According to r2SCAN, VCrB₄ (vanadium chromium boride) [R3m, no. 160] has a conventional cell volume (hexagonal axes, Z = 3) of 144.9 Å³.
At the PBEsol level, CuIr₃ intermetallic [Cmmm, no. 65] shows a unit cell volume (8 atoms) of 108.7 Å³.
At the r2SCAN level, CoNi₃Pt₂ intermetallic [C2/m, no. 12] shows a unit cell volume (Z = 4) of 300.2 Å³ and a volume per atom of 12.51 Å³.
According to LDA, YInSi₂O₇ [C2, no. 5] has a volume of the unit cell (Z = 2) of 266.0 Å³ and a volume per atom of 12.09 Å³.
At the vdW-DF-cx level, SnGe₂Si₅ [P3m1, no. 156] shows a volume of the conventional unit cell of 179.7 Å³, a number of atoms in the cell of 8 and a volume per atom of 22.47 Å³.
According to HSE06, Ba₂HfFeO₆ (barium hafnium iron oxide) [Fm3̄m, no. 225] has a unit-cell volume (Z = 4) of 533.4 Å³.
At the LDA level, Sn₄C₃Ge [P3m1, no. 156] shows a unit-cell volume of 141.8 Å³ and a number of formula units Z of 1.
According to r2SCAN+rVV10, C₁₄H₁₀AgN₅O₃S₂ [P2/c, no. 13] has a cell volume of 740.6 Å³ and a number of formula units Z of 2.
At the PBE+U level, Ca2FeCoO5 [Cc] shows a unit-cell volume (Z = 4) of 452.9 Å³.
At the HSE06 level, Ag₂HgGeSSe₃ [Cm, no. 8] shows a cell volume V of 413.5 Å³, a number of atoms in the cell of 16 and a volume per atom of 25.84 Å³.
At the PBEsol level, Hf₄N₃ (hafnium nitride) [I4/mmm, no. 139] shows a conventional cell volume of 181.1 Å³ and a number of formula units Z of 2.
At the r2SCAN level, LuScAl₆ intermetallic [Fm3̄m, no. 225] shows a unit cell volume of 561.0 Å³, a number of formula units Z of 4 and a volume per atom of 17.53 Å³.
According to RPBE, W₇Ta intermetallic [C2/m, no. 12] has a unit cell volume of 262.1 Å³ and a number of atoms in the cell of 16.
According to BEEF-vdW, Ti₄VN₄ (titanium vanadium nitride) [I4/m, no. 87] has a volume of the conventional unit cell (Z = 2) of 186.2 Å³ and a volume per atom of 10.34 Å³.
At the SevenNet-l3i5 (machine-learned potential) level, Cu₆AlGe (copper aluminum germanide) [Pmm2, no. 25] shows a cell volume (Z = 1) of 100.7 Å³.
At the PBE level, Pb₂TiSnO₆ (lead titanium tin oxide) [Pmm2, no. 25] shows a cell volume of 135.5 Å³ and a number of formula units Z of 1.
At the PW91 level, SnSrHfTiO6 [Pmm2] shows a conventional cell volume of 136.7 Å³, a number of atoms in the cell of 10 and a volume per atom of 13.67 Å³.
At the PBEsol level, In₂GaSb₂As [P3m1, no. 156] shows a unit cell volume (6 atoms) of 183.0 Å³ and a volume per atom of 30.50 Å³.
At the PBEsol level, Hf2TiNiSi4 [Pm] shows a cell volume of 122.1 Å³ and a number of atoms in the cell of 8.
According to r2SCAN+rVV10, h-boron nitride has a unit cell volume of 35.03 Å³ and a number of formula units Z of 2.
According to AM05, copper indium oxide [P4mm, no. 99] (remark: doubtful) has a cell volume (4 atoms) of 47.18 Å³.
At the r2SCAN level, GaIn4AsSb4 [R3m] shows a volume of the unit cell (hexagonal axes) of 983.5 Å³ and a number of formula units Z of 3.
At the r2SCAN-L level, Ba₂PdCuP₂ (barium palladium copper phosphide) [P6̄m2, no. 187] shows a cell volume V of 143.8 Å³, a number of formula units Z of 1 and a volume per atom of 23.96 Å³.
At the r2SCAN level, MgCu2TiTe4 [Amm2] shows a cell volume of 461.1 Å³ and a number of atoms in the cell of 16.